* SrAu4In5 (C2/m, no. 12): r²SCAN ωp 4.46 eV, rms Fermi velocity ⟨v_F²⟩^(1/2) 8.17 ×10⁵ m/s, interconnect figure of merit ρλ 21.4 ×10⁻¹⁶ Ω m², smallest intraband plasma frequency 3.18 eV, maximum plasma energy ħω_p 5.12 eV, resistivity scaling figure of merit ρλ for the best axis 16.1 ×10⁻¹⁶ Ω m²
* Y2HfAs3 (P-3m1, no. 164): r²SCAN ωp 3.89 eV, rms Fermi velocity ⟨v_F²⟩^(1/2) 7.41 ×10⁵ m/s, interconnect figure of merit ρλ 24.5 ×10⁻¹⁶ Ω m², smallest intraband plasma frequency 2.89 eV, maximum plasma energy ħω_p 4.31 eV, resistivity scaling figure of merit ρλ for the best axis 20.0 ×10⁻¹⁶ Ω m²
* Nb3Mo3AlSn (R3, no. 146): r²SCAN ωp 1.84 eV, rms Fermi velocity ⟨v_F²⟩^(1/2) 2.13 ×10⁵ m/s, interconnect figure of merit ρλ 34.4 ×10⁻¹⁶ Ω m², smallest intraband plasma frequency 1.76 eV, maximum plasma energy ħω_p 2.00 eV, resistivity scaling figure of merit ρλ for the best axis 27.5 ×10⁻¹⁶ Ω m²
* Cu5Zn (P-62m, no. 189): r²SCAN ωp 8.49 eV, rms Fermi velocity ⟨v_F²⟩^(1/2) 11.0 ×10⁵ m/s, interconnect figure of merit ρλ 7.67 ×10⁻¹⁶ Ω m², smallest intraband plasma frequency 8.27 eV, maximum plasma energy ħω_p 8.91 eV, resistivity scaling figure of merit ρλ for the best axis 7.23 ×10⁻¹⁶ Ω m²
* CaYRh2Ga (Imm2): r²SCAN ωp 4.11 eV, rms Fermi velocity ⟨v_F²⟩^(1/2) 5.24 ×10⁵ m/s, interconnect figure of merit ρλ 16.2 ×10⁻¹⁶ Ω m², smallest intraband plasma frequency 3.46 eV, maximum plasma energy ħω_p 5.17 eV, resistivity scaling figure of merit ρλ for the best axis 11.1 ×10⁻¹⁶ Ω m²
* HgPdRh2O6 (Cmmm, no. 65): r²SCAN ωp 2.43 eV, rms Fermi velocity ⟨v_F²⟩^(1/2) 2.46 ×10⁵ m/s, interconnect figure of merit ρλ 22.6 ×10⁻¹⁶ Ω m², smallest intraband plasma frequency 1.45 eV, maximum plasma energy ħω_p 3.19 eV, resistivity scaling figure of merit ρλ for the best axis 13.2 ×10⁻¹⁶ Ω m²
* Ba3Fe2InO9 (P-3m1, no. 164): r²SCAN+U ωp 1.60 eV, rms Fermi velocity ⟨v_F²⟩^(1/2) 2.85 ×10⁵ m/s, interconnect figure of merit ρλ 62.8 ×10⁻¹⁶ Ω m², smallest intraband plasma frequency 1.43 eV, maximum plasma energy ħω_p 1.69 eV, resistivity scaling figure of merit ρλ for the best axis 56.2 ×10⁻¹⁶ Ω m²
* Ni3Zn2 (Fdd2, no. 43): r²SCAN ωp 3.85 eV, rms Fermi velocity ⟨v_F²⟩^(1/2) 3.33 ×10⁵ m/s, interconnect figure of merit ρλ 12.0 ×10⁻¹⁶ Ω m², smallest intraband plasma frequency 3.44 eV, maximum plasma energy ħω_p 4.38 eV, resistivity scaling figure of merit ρλ for the best axis 9.70 ×10⁻¹⁶ Ω m²
* Y2Pd3ZnSi4 (P-4m2, no. 115): r²SCAN ωp 4.96 eV, rms Fermi velocity ⟨v_F²⟩^(1/2) 7.58 ×10⁵ m/s, interconnect figure of merit ρλ 15.6 ×10⁻¹⁶ Ω m², smallest intraband plasma frequency 3.40 eV, maximum plasma energy ħω_p 5.57 eV, resistivity scaling figure of merit ρλ for the best axis 12.4 ×10⁻¹⁶ Ω m²
* TiNbNi6 (P-6m2, no. 187): r²SCAN ωp 2.93 eV, rms Fermi velocity ⟨v_F²⟩^(1/2) 2.75 ×10⁵ m/s, interconnect figure of merit ρλ 18.1 ×10⁻¹⁶ Ω m², smallest intraband plasma frequency 2.50 eV, maximum plasma energy ħω_p 3.65 eV, resistivity scaling figure of merit ρλ for the best axis 10.2 ×10⁻¹⁶ Ω m²
* LaY2Ni4In2 (C2/m, no. 12): r²SCAN ωp 3.00 eV, rms Fermi velocity ⟨v_F²⟩^(1/2) 3.10 ×10⁵ m/s, interconnect figure of merit ρλ 19.1 ×10⁻¹⁶ Ω m², smallest intraband plasma frequency 2.27 eV, maximum plasma energy ħω_p 3.90 eV, resistivity scaling figure of merit ρλ for the best axis 12.7 ×10⁻¹⁶ Ω m²
* KRhPaS3 (Cmcm, no. 63): r²SCAN ωp 1.66 eV, rms Fermi velocity ⟨v_F²⟩^(1/2) 3.90 ×10⁵ m/s, interconnect figure of merit ρλ 70.5 ×10⁻¹⁶ Ω m², smallest intraband plasma frequency 0.06 eV, maximum plasma energy ħω_p 2.82 eV, resistivity scaling figure of merit ρλ for the best axis 24.3 ×10⁻¹⁶ Ω m²